Calculations on CoPtB (Fdd2) with DFT (r2SCAN) yield a unit cell volume (48 atoms) of 526.6 Å³ and a volume per atom of 10.97 Å³.